First-principles data

cubic MnRh2S4 [Fd-3m, cubic] was studied in r2SCAN, where its vibrational entropy (50 K) equals 9.8 J/(mol K), its vibrational entropy (100 K) equals 40.6 J/(mol K), its vibrational entropy (200 K) equals 112.7 J/(mol K), its vibrational entropy (298 K) equals 170.1 J/(mol K), its vibrational entropy (600 K) equals 284.2 J/(mol K) and its vibrational entropy (1000 K) equals 371.7 J/(mol K).
Within r2SCAN+U, monoclinic Na2CrCl4 [P21/c, monoclinic] is found to have a vibrational entropy (50 K) of 28.7 J/(mol K), a vibrational entropy (100 K) of 89.6 J/(mol K), a vibrational entropy (200 K) of 186.2 J/(mol K), a vibrational entropy (298 K) of 249.9 J/(mol K), a vibrational entropy (600 K) of 368.9 J/(mol K) and a vibrational entropy (1000 K) of 457.1 J/(mol K).
Within r2SCAN+U, tetragonal K4U3MoO12 [I4/mmm, tetragonal] is found to have a vibrational entropy (50 K) of 40 J/(mol K), a vibrational entropy (100 K) of 154 J/(mol K), a vibrational entropy (200 K) of 366 J/(mol K), a vibrational entropy (298 K) of 526 J/(mol K), a vibrational entropy (600 K) of 846 J/(mol K) and a vibrational entropy (1000 K) of 1092 J/(mol K).
rhombohedral TlBiPo2 [R-3m, rhombohedral] was studied in r2SCAN+rVV10, where its vibrational entropy (50 K) equals 66.4 J/(mol K), its vibrational entropy (100 K) equals 126.8 J/(mol K), its vibrational entropy (200 K) equals 193.6 J/(mol K), its vibrational entropy (298 K) equals 233.2 J/(mol K), its vibrational entropy (600 K) equals 302.4 J/(mol K) and its vibrational entropy (1000 K) equals 353.6 J/(mol K).
Within r2SCAN+rVV10, vacancy-ordered double perovskite Cs2PtCl6 [Fm-3m, cubic] is found to have a vibrational entropy (50 K) of 62.1 J/(mol K), a vibrational entropy (100 K) of 144.9 J/(mol K), a vibrational entropy (200 K) of 266.4 J/(mol K), a vibrational entropy (298 K) of 348.3 J/(mol K), a vibrational entropy (600 K) of 499.5 J/(mol K) and a vibrational entropy (1000 K) of 612.9 J/(mol K).
cubic La6Sb4O12Se3 [Fd-3m, cubic] was studied in r2SCAN, where its vibrational entropy (50 K) equals 92 J/(mol K), its vibrational entropy (100 K) equals 248 J/(mol K), its vibrational entropy (200 K) equals 512 J/(mol K), its vibrational entropy (298 K) equals 712 J/(mol K), its vibrational entropy (600 K) equals 1110 J/(mol K) and its vibrational entropy (1000 K) equals 1420 J/(mol K).
Gd3InO6 [Cmc21] was studied in r2SCAN, where its vibrational entropy (50 K) equals 20 J/(mol K), its vibrational entropy (100 K) equals 67 J/(mol K), its vibrational entropy (200 K) equals 160 J/(mol K), its vibrational entropy (298 K) equals 235 J/(mol K), its vibrational entropy (600 K) equals 392 J/(mol K) and its vibrational entropy (1000 K) equals 515 J/(mol K).
Within r2SCAN+rVV10, monoclinic BaSiP2 [C2/c, monoclinic] is found to have a vibrational entropy (50 K) of 16.0 J/(mol K), a vibrational entropy (100 K) of 42.0 J/(mol K), a vibrational entropy (200 K) of 85.6 J/(mol K), a vibrational entropy (298 K) of 118.4 J/(mol K), a vibrational entropy (600 K) of 183.2 J/(mol K) and a vibrational entropy (1000 K) of 232.8 J/(mol K).
Within r2SCAN, orthorhombic RbSr4(BO3)3 [Ama2, orthorhombic] is found to have a vibrational entropy (50 K) of 29 J/(mol K), a vibrational entropy (100 K) of 105 J/(mol K), a vibrational entropy (200 K) of 248 J/(mol K), a vibrational entropy (298 K) of 359 J/(mol K), a vibrational entropy (600 K) of 597 J/(mol K) and a vibrational entropy (1000 K) of 796 J/(mol K).
Within r2SCAN+rVV10, rhombohedral ZnC2S2O6F6 [R-3, rhombohedral] is found to have a vibrational entropy (50 K) of 46 J/(mol K), a vibrational entropy (100 K) of 117 J/(mol K), a vibrational entropy (200 K) of 236 J/(mol K), a vibrational entropy (298 K) of 333 J/(mol K), a vibrational entropy (600 K) of 554 J/(mol K) and a vibrational entropy (1000 K) of 746 J/(mol K).
GeIrTe [P21/c] was studied in r2SCAN, where its vibrational entropy (50 K) equals 7.8 J/(mol K), its vibrational entropy (100 K) equals 30.6 J/(mol K), its vibrational entropy (200 K) equals 70.8 J/(mol K), its vibrational entropy (298 K) equals 98.1 J/(mol K), its vibrational entropy (600 K) equals 148.8 J/(mol K) and its vibrational entropy (1000 K) equals 186.6 J/(mol K).
Within r2SCAN+U, monoclinic BiCoO(PO4) [P21/c, monoclinic] is found to have a vibrational entropy (50 K) of 14.4 J/(mol K), a vibrational entropy (100 K) of 46.4 J/(mol K), a vibrational entropy (200 K) of 109.6 J/(mol K), a vibrational entropy (298 K) of 161.6 J/(mol K), a vibrational entropy (600 K) of 275.2 J/(mol K) and a vibrational entropy (1000 K) of 369.6 J/(mol K).
Within r2SCAN+rVV10, rhombohedral GaGeSe [R-3m, rhombohedral] is found to have a vibrational entropy (50 K) of 13.8 J/(mol K), a vibrational entropy (100 K) of 37.5 J/(mol K), a vibrational entropy (200 K) of 76.5 J/(mol K), a vibrational entropy (298 K) of 103.5 J/(mol K), a vibrational entropy (600 K) of 153.9 J/(mol K) and a vibrational entropy (1000 K) of 191.7 J/(mol K).
Within r2SCAN, hexagonal Ca2CuZn2As3 [P63/mmc, hexagonal] is found to have a vibrational entropy (50 K) of 28.0 J/(mol K), a vibrational entropy (100 K) of 96.0 J/(mol K), a vibrational entropy (200 K) of 207.2 J/(mol K), a vibrational entropy (298 K) of 280.8 J/(mol K), a vibrational entropy (600 K) of 416.8 J/(mol K) and a vibrational entropy (1000 K) of 517.6 J/(mol K).
Ho2CoIn8 [P4/mmm] was studied in r2SCAN, where its vibrational entropy (50 K) equals 74 J/(mol K), its vibrational entropy (100 K) equals 200 J/(mol K), its vibrational entropy (200 K) equals 368 J/(mol K), its vibrational entropy (298 K) equals 474 J/(mol K), its vibrational entropy (600 K) equals 663 J/(mol K) and its vibrational entropy (1000 K) equals 803 J/(mol K).
Within r2SCAN+rVV10, hexagonal Rb2Te2 [P-62m, hexagonal] is found to have a vibrational entropy (50 K) of 58.8 J/(mol K), a vibrational entropy (100 K) of 115.6 J/(mol K), a vibrational entropy (200 K) of 180.8 J/(mol K), a vibrational entropy (298 K) of 220.0 J/(mol K), a vibrational entropy (600 K) of 289.2 J/(mol K) and a vibrational entropy (1000 K) of 340.0 J/(mol K).
monoclinic Ca2ZrMoO6 [P21/c, monoclinic] was studied in r2SCAN+U, where its vibrational entropy (50 K) equals 8 J/(mol K), its vibrational entropy (100 K) equals 42 J/(mol K), its vibrational entropy (200 K) equals 126 J/(mol K), its vibrational entropy (298 K) equals 198 J/(mol K), its vibrational entropy (600 K) equals 351 J/(mol K) and its vibrational entropy (1000 K) equals 473 J/(mol K).
Within r2SCAN+U, YCrTiO5 [Pbam] is found to have a vibrational entropy (50 K) of 4.8 J/(mol K), a vibrational entropy (100 K) of 25.6 J/(mol K), a vibrational entropy (200 K) of 81.6 J/(mol K), a vibrational entropy (298 K) of 133.6 J/(mol K), a vibrational entropy (600 K) of 251.2 J/(mol K) and a vibrational entropy (1000 K) of 348.0 J/(mol K).
Within r2SCAN+rVV10, monoclinic C4H6O4 [P21/c, monoclinic] is found to have a vibrational entropy (50 K) of 15 J/(mol K), a vibrational entropy (100 K) of 46 J/(mol K), a vibrational entropy (200 K) of 102 J/(mol K), a vibrational entropy (298 K) of 147 J/(mol K), a vibrational entropy (600 K) of 266 J/(mol K) and a vibrational entropy (1000 K) of 391 J/(mol K).
Eu2O3 [C2/m] was studied in r2SCAN, where its vibrational entropy (50 K) equals 12.5 J/(mol K), its vibrational entropy (100 K) equals 38.5 J/(mol K), its vibrational entropy (200 K) equals 89.0 J/(mol K), its vibrational entropy (298 K) equals 129.0 J/(mol K), its vibrational entropy (600 K) equals 209.0 J/(mol K) and its vibrational entropy (1000 K) equals 271.0 J/(mol K). Experimentally, Eu2O3 (C2/m) has a standard entropy of 146 J/(mol K) (monoclinic, 298 K).
Ba2TiO4 [P21/c] was studied in r2SCAN, where its vibrational entropy (50 K) equals 23.1 J/(mol K), its vibrational entropy (100 K) equals 66.5 J/(mol K), its vibrational entropy (200 K) equals 139.3 J/(mol K), its vibrational entropy (298 K) equals 193.2 J/(mol K), its vibrational entropy (600 K) equals 301.7 J/(mol K) and its vibrational entropy (1000 K) equals 387.8 J/(mol K). In the lab, it shows a standard entropy of 47 cal/(mol K) (298.16 K, low-temperature calorimetry).
Within r2SCAN, α-Na2S2 is found to have a vibrational entropy (50 K) of 12.0 J/(mol K), a vibrational entropy (100 K) of 43.6 J/(mol K), a vibrational entropy (200 K) of 96.0 J/(mol K), a vibrational entropy (298 K) of 132.0 J/(mol K), a vibrational entropy (600 K) of 198.8 J/(mol K) and a vibrational entropy (1000 K) of 249.2 J/(mol K). Experimentally, it has a standard entropy of 25 cal/(mol K) (298 K).
Within r2SCAN, rhombohedral LiCa3OsO6 [R-3c, rhombohedral] is found to have a vibrational entropy (50 K) of 11 J/(mol K), a vibrational entropy (100 K) of 51 J/(mol K), a vibrational entropy (200 K) of 146 J/(mol K), a vibrational entropy (298 K) of 227 J/(mol K), a vibrational entropy (600 K) of 396 J/(mol K) and a vibrational entropy (1000 K) of 531 J/(mol K).
tetragonal FeGa3 [P42/mnm, tetragonal] was studied in r2SCAN, where its vibrational entropy (50 K) equals 10.8 J/(mol K), its vibrational entropy (100 K) equals 39.2 J/(mol K), its vibrational entropy (200 K) equals 89.6 J/(mol K), its vibrational entropy (298 K) equals 125.2 J/(mol K), its vibrational entropy (600 K) equals 192.0 J/(mol K) and its vibrational entropy (1000 K) equals 242.4 J/(mol K).
CaZr(BO3)2 [R-3] was studied in r2SCAN, where its vibrational entropy (50 K) equals 7 J/(mol K), its vibrational entropy (100 K) equals 34 J/(mol K), its vibrational entropy (200 K) equals 99 J/(mol K), its vibrational entropy (298 K) equals 156 J/(mol K), its vibrational entropy (600 K) equals 287 J/(mol K) and its vibrational entropy (1000 K) equals 402 J/(mol K).
orthorhombic PrOs2B2 [Fddd, orthorhombic] was studied in r2SCAN, where its vibrational entropy (50 K) equals 15.0 J/(mol K), its vibrational entropy (100 K) equals 45.5 J/(mol K), its vibrational entropy (200 K) equals 95.5 J/(mol K), its vibrational entropy (298 K) equals 133.0 J/(mol K), its vibrational entropy (600 K) equals 210.0 J/(mol K) and its vibrational entropy (1000 K) equals 271.5 J/(mol K).
Within r2SCAN, tetragonal IrO2 [P42/mnm, tetragonal] is found to have a vibrational entropy (50 K) of 2.1 J/(mol K), a vibrational entropy (100 K) of 9.6 J/(mol K), a vibrational entropy (200 K) of 28.5 J/(mol K), a vibrational entropy (298 K) of 46.2 J/(mol K), a vibrational entropy (600 K) of 88.5 J/(mol K) and a vibrational entropy (1000 K) of 123.9 J/(mol K). In experiments on IrO2 (P42/mnm), the standard entropy is 51 J/(mol K) (tetragonal, 298 K).
Within r2SCAN+rVV10, Ag2HgSiTe2Se2 [C2] is found to have a vibrational entropy (50 K) of 91.2 J/(mol K), a vibrational entropy (100 K) of 176.8 J/(mol K), a vibrational entropy (200 K) of 292.0 J/(mol K), a vibrational entropy (298 K) of 366.4 J/(mol K), a vibrational entropy (600 K) of 501.6 J/(mol K) and a vibrational entropy (1000 K) of 603.2 J/(mol K).
rhombohedral MnSiF6 [R-3, rhombohedral] was studied in r2SCAN+U, where its vibrational entropy (50 K) equals 13.6 J/(mol K), its vibrational entropy (100 K) equals 44.0 J/(mol K), its vibrational entropy (200 K) equals 108.0 J/(mol K), its vibrational entropy (298 K) equals 162.4 J/(mol K), its vibrational entropy (600 K) equals 281.6 J/(mol K) and its vibrational entropy (1000 K) equals 378.4 J/(mol K).
Li2MgBr4 [Cmmm] was studied in r2SCAN, where its vibrational entropy (50 K) equals 35.0 J/(mol K), its vibrational entropy (100 K) equals 100.8 J/(mol K), its vibrational entropy (200 K) equals 198.8 J/(mol K), its vibrational entropy (298 K) equals 263.2 J/(mol K), its vibrational entropy (600 K) equals 382.2 J/(mol K) and its vibrational entropy (1000 K) equals 470.4 J/(mol K).
KCuZrF7 [Cmcm] was studied in r2SCAN, where its vibrational entropy (50 K) equals 28 J/(mol K), its vibrational entropy (100 K) equals 82 J/(mol K), its vibrational entropy (200 K) equals 184 J/(mol K), its vibrational entropy (298 K) equals 263 J/(mol K), its vibrational entropy (600 K) equals 422 J/(mol K) and its vibrational entropy (1000 K) equals 546 J/(mol K).
elpasolite (K2NaAlF6) was studied in r2SCAN, where its vibrational entropy (50 K) equals 20 J/(mol K), its vibrational entropy (100 K) equals 74 J/(mol K), its vibrational entropy (200 K) equals 176 J/(mol K), its vibrational entropy (298 K) equals 254 J/(mol K), its vibrational entropy (600 K) equals 413 J/(mol K) and its vibrational entropy (1000 K) equals 537 J/(mol K).